Simulation summary

Compound  Symmetry  Functional  Remark  Result
Ba$_{6}$ScAl$_{3}$O$_{12}$  Amm2  rigid-ion Morse (force field)  -  conventional cell volume 670.5 Å³; number of atoms in the cell 44; volume per atom 15.24 Å³
antifluorite sodium selenide  -  HSEsol  -  unit cell volume (12 atoms) 307.6 Å³; volume per atom 25.63 Å³
VP$_{4}$ (vanadium tetraphosphide)  C2/c  PET-OMat-S (machine-learned potential)  -  unit-cell volume 315.6 Å³; number of formula units Z 4; volume per atom 15.78 Å³
V$_{5}$CN$_{4}$  R3m  r²SCAN  -  unit cell volume (hexagonal axes) 258.9 Å³; number of formula units Z 3; volume per atom 8.630 Å³
Cu$_{3}$La$_{2}$AlO$_{6}$  C2/m  r²SCAN  -  conventional cell volume 357.7 Å³; number of formula units Z 2
NiAg$_{2}$Si  I$\bar{4}$m2  r²SCAN  doubtful: it relaxed to a cell whose proportions differ from the given one's by over 8%  volume of the unit cell 115.3 Å³; number of atoms in the cell 8; volume per atom 14.42 Å³
PbSn$_{3}$O$_{4}$  Pmm2  MACE-MPA-0+D3(BJ) (machine-learned potential)  -  unit cell volume 148.1 Å³; number of formula units Z 1
VMoN2  P-6m2  r²SCAN  -  unit cell volume (Z = 2) 74.27 Å³; volume per atom 9.283 Å³
Cu$_{3}$O$_{2}$  Cmmm  r²SCAN+U  -  unit-cell volume 155.9 Å³; number of formula units Z 2
Pt2Si  P63/mmc  GGA-PBEsol  -  volume of the conventional unit cell 87.54 Å³; number of atoms in the cell 6; volume per atom 14.59 Å³
TaVH  Cm  GGA-PBEsol  -  cell volume V 66.45 Å³; number of atoms in the cell 6; volume per atom 11.07 Å³
Zn$_{5}$Sb$_{2}$Br$_{4}$  C2  r²SCAN+rVV10  -  unit cell volume (22 atoms) 696.5 Å³
AgAuGa$_{2}$Te$_{4}$  I$\bar{4}$  r²SCAN  -  cell volume (16 atoms) 485.4 Å³
Y$_{6}$Al$_{2}$O  Fm$\bar{3}$m  MACE-MPA-0 (machine-learned potential)  -  unit cell volume (36 atoms) 891.2 Å³; volume per atom 24.76 Å³
Hf4CuZn  P4/mmm  GGA-PBEsol  -  cell volume (6 atoms) 111.1 Å³; volume per atom 18.51 Å³
Na$_{3}$Ag$_{2}$Sn$_{4}$  C2/m  r²SCAN  -  unit-cell volume 453.1 Å³; number of formula units Z 2
Mn2GaAl  P4/mmm  r²SCAN  -  conventional cell volume 55.88 Å³; number of atoms in the cell 4
Rb$_{2}$FeO$_{4}$ (rubidium ferrate)  P$\bar{3}$m1  r²SCAN+U  -  cell volume V (14 atoms) 267.7 Å³; volume per atom 19.12 Å³
Ca$_{2}$CoPtN$_{2}$  Pmmm  OFR2  -  unit cell volume 92.21 Å³; number of formula units Z 1
CsCoBr$_{3}$  P6$_{3}$/mmc  r²SCAN+rVV10  -  unit-cell volume 300.9 Å³; number of formula units Z 2
WNb$_{2}$Al$_{9}$  Fmmm  PET-MAD-S 1.6 (machine-learned potential)  -  conventional cell volume (48 atoms) 740.6 Å³
HfPdAl  F-43m  PET-OMat-S (machine-learned potential)  -  unit cell volume (12 atoms) 238.1 Å³; volume per atom 19.84 Å³
NiRu3Co4Si3Ge  Pm  r²SCAN  -  unit cell volume 138.6 Å³; number of atoms in the cell 12
K$_{3}$In$_{2}$Te$_{4}$  P1  r²SCANh  -  unit cell volume (18 atoms) 747.0 Å³
In$_{6}$AlAs$_{6}$P  R3m  r²SCAN  -  unit cell volume (hexagonal axes) 1144 Å³; number of formula units Z 3
PtCu$_{2}$Sn$_{2}$  P$\bar{6}$m2  r²SCAN  -  cell volume V (Z = 1) 91.53 Å³; volume per atom 18.31 Å³
Zn$_{3}$Ag$_{3}$Al$_{2}$  P$\bar{6}$2m  GGA-PBEsol  -  unit cell volume 126.8 Å³; number of atoms in the cell 8
NpOsPN  P4/nmm  r²SCAN  -  volume of the conventional unit cell 126.6 Å³; number of formula units Z 2
HfRh$_{3}$  R$\bar{3}$m  GGA-PBEsol  -  cell volume (hexagonal axes) 177.2 Å³; number of formula units Z 3
Zn2InN  P63/mmc  r²SCAN+D3(BJ)  -  cell volume V 119.7 Å³; number of formula units Z 2
BaScO$_{2}$F  P4/mmm  PET-MAD-S 1.6 (machine-learned potential)  -  unit cell volume (Z = 1) 72.13 Å³
quaternary Heusler MnRhCoSn  F$\bar{4}$3m  r²SCAN  -  cell volume V 231.2 Å³; number of formula units Z 4